Calculated properties

crystal & space group & system & theory & remark & result \\
\hline
BBr$_{3}$ (boron tribromide) & #176 & P = 1 GPa & vdW-DF-cx & without LO-TO splitting & maximum zone-center phonon frequency (no LO-TO splitting) 792 cm-1 \\
Ir in place of Ti at the interface of C49-TiSi2(131) on Si(111) & - & 1.3×10¹⁴ per cm² & DFT-HSE06 & another sort of site lies lower; an idealized interface; the same calculation in r2SCAN failed its lab check & E(Si site, 1st atomic layer of Si) − E(main interface site) -0.33 eV; E(X_Ti, first atomic layer of C49-TiSi$_{2}$) − E(X, main interface site) 0.00 eV; segregation-profile energy at the Ti site in the bulk-like region of C49-TiSi$_{2}$, zero at the main interface site 2.44 eV \\
Mg$_{2}$Se$_{3}$O$_{8}$ & #15 & - & DFT-r2SCAN & - & mean vibrational wavenumber of the Mg sublattice 304 cm-1; mean vibrational wavenumber of the Se sublattice 248 cm-1; mean vibrational wavenumber of the O sublattice 446 cm-1 \\
Ca$_{2}$Au$_{3}$Zn$_{4}$Ga & #115 & - & DFT-r2SCAN & - & occupation n_5d per Au atom 9.8; band center ε_5d − E$_{F}$ of occupied Au states -5.01 eV; occupation n_3d per Zn atom 10; band center ε_3d − E$_{F}$ of occupied Zn states -7.58 eV; occupation n_4s per Ga atom 1.6; band center ε_4s − E$_{F}$ of occupied Ga states -6.22 eV \\
Li$_{5}$Hg$_{3}$ & #65 & - & DFT-r2SCAN & - & resistivity–mean free path product along the worst axis 11.6 ×10⁻¹⁶ Ω m² \\
Mg$_{6}$Ni$_{5}$Rh & #65 & - & DFT-r2SCAN & - & elastic constant C$_{44}$ 81.4 GPa; elastic constant C$_{55}$ 80.9 GPa \\
Ti3Pt4 & I4/mmm & -0.8% uniaxial strain along [100] & DFT-r2SCAN & - & cell parameter along the c axis 19.94 Å; theoretical density 13.79 g/cm^3; average distance from each atom to its closest neighbor 2.633 Å; minimum distance from Ti to its nearest neighbors 2.577 Å; distance from Ti to its farthest first-shell neighbor 3.364 Å; average transverse strain 0.337 % \\
BaPdP$_{2}$O$_{7}$ & #62 & - & DFT-r2SCAN & - & average Ba Bader charge 1.74 e; average Pd Bader charge 0.95 e; average P Bader charge 3.86 e; average O Bader charge -1.49 e \\
Rh$_{2}$IrGe$_{4}$ & #12 & - & DFT-r2SCAN & - & occupation n_4p per Ge atom 2.5; band center ε_4p − E$_{F}$ of occupied Ge states -3.47 eV \\
Ca$_{2}$CuIn$_{3}$ & #156 & - & DFT-r2SCAN & - & theoretical density 5.41 g/cm^3; energy above the convex hull of competing phases 86 meV/atom; cohesive energy 2.95 eV atom⁻¹; DOS at E$_{F}$ 0.46 per eV per atom \\
TaVFe4 & F-43m & - & r²SCAN with spin–orbit coupling & - & orbital moment per Ta atom (M ∥ a) -0.038 μ_B; orbital moment per V atom (M ∥ a) -0.103 μ_B; orbital moment per Fe atom (M ∥ a) 0.066 μ_B \\
MnPd5 & P-62m & (10-11) surface, ending in half a plane of Mn over Pd & DFT-r2SCAN & - & electron work function 4.51 eV \\
Zn4Al3 & C2/m & - & DFT-r2SCAN & - & bare conduction-electron plasma energy E$_{p}$ 8.16 eV; smallest eigenvalue of the unscreened plasma frequency tensor 7.46 eV; lowest plasmon energy 13.85 eV; −ε$_{1}$/ε$_{2}$ at 633 nm 1.1; total solar absorptance of an opaque surface 16 %; luminous transmittance of a 10 nm thick film 8 % \\
HfPt$_{6}$In & #123 & - & DFT-r2SCAN & - & C$_{abs}$/V of a small sphere in water (400–700 nm) 9.3 μm²/μm³; C$_{abs}$/V of a small sphere in water (700–1350 nm) 2.8 μm²/μm³ \\
Co$_{7}$Pt & #225 & - & DFT-r2SCAN & - & net magnetization 1.73 μB per atom \\
BaSrAl4O8 & Imm2 & - & DFT-r2SCAN & - & electron mass parallel to the c-axis 0.41 m_0; effective electron mass in the b direction 0.44 m_0; effective electron mass in the a direction 0.46 m_0 \\
Lu$_{2}$Sn$_{2}$O$_{7}$ (lutetium stannate) & #227 & - & DFT-PBEsol & - & ε(0) 21.7 \\
ordered Mg$_{0.5}$Cd$_{0.5}$S & #141 & - & DFT-r2SCAN & - & one-dimensional rms displacement of Mg atoms at 298 K 0.105 Å; one-dimensional rms displacement of Cd atoms at 298 K 0.100 Å; one-dimensional rms displacement of S atoms at 298 K 0.092 Å \\
Sr$_{3}$Hf$_{2}$O$_{7}$ & #68 & - & r²SCAN with spin–orbit coupling & - & hole-band spin splitting 0.00 meV; α (VB spin splitting) 0.00 eV Å; spin-splitting energy ΔE (CB) 0.00 meV; spin-splitting coefficient α for conduction electrons 0.00 eV Å \\
Sr$_{2}$Ag$_{7}$Al$_{3}$ & #10 & - & DFT-r2SCAN & - & bare conduction-electron plasma energy E$_{p}$ 5.48 eV; smallest eigenvalue of the unscreened plasma frequency tensor 4.29 eV; lowest plasmon energy 8.78 eV; −ε$_{1}$/ε$_{2}$ at 633 nm 1.3; total solar absorptance of an opaque surface 28 %; luminous transmittance of a 10 nm thick film 45 % \\
Cu2ZnSnSe2S2 & Fmm2 & at 300 K & DFT-r2SCAN & - & phonon frequency below which 50% of the heat is carried for a grain size of 100 nm 49 cm-1; phonon frequency below which 90% of the heat is carried for a grain size of 100 nm 94 cm-1 \\
Pd$_{7}$Sb & #225 & - & DFT-r2SCAN & metallic, and in good metals electrons carry most of the heat & κ$_{el}$ at room temperature from the Wiedemann–Franz relation 16 W/(m K); Pugh ratio (K/G) 5.19; longitudinal sound velocity v$_{L}$ 4.36 km/s; transverse speed of sound 1.71 km/s; average sound speed v$_{avg}$ 1.93 km/s; θ$_{D}$ 231 K; minimum lattice thermal conductivity κ$_{min}$ 0.70 W/(m K) \\
YInS$_{2}$ & #160 & - & r²SCAN with spin–orbit coupling & - & number density of carriers of each sign without doping at 600 K 1.2e+15 cm^-3; number density of carriers of each sign without doping at 900 K 9.9e+16 cm^-3 \\
Co$_{4}$In & #87 & - & DFT-r2SCAN & - & volume per atom 12.7 A^3/atom \\